First-principles data

## BaGeF6 (#166)
SevenNet-l3i5 (machine-learned potential) results
cell volume (hexagonal axes): 350.3 Å³
number of atoms in the cell: 24
volume per atom: 14.60 Å³

## CsCuTiTe3 (#63)
r2SCAN+rVV10 results
unit cell volume: 725.0 Å³
number of formula units Z: 4
volume per atom: 30.21 Å³